Calculated properties

Formula, Symmetry, Theory, Result
Sc2FeAlO6, Fm-3m, DFT-PBE, unit cell volume 391.3 Å³; number of atoms in the cell 40
KScCo2O6, #123, MACE-MPA-0 (machine-learned potential), unit cell volume (10 atoms) 106.6 Å³
ordered Hg0.25Cd0.75S0.75Te0.25, #160, DFT-PBEsol, unit cell volume (hexagonal axes) 650.3 Å³; number of atoms in the cell 24; volume per atom 27.10 Å³
Cu3PO4F3, #146, DFT-PBE, "unit cell volume (hexagonal axes, 33 atoms) 498.6 Å³; volume per atom 15.11 Å³"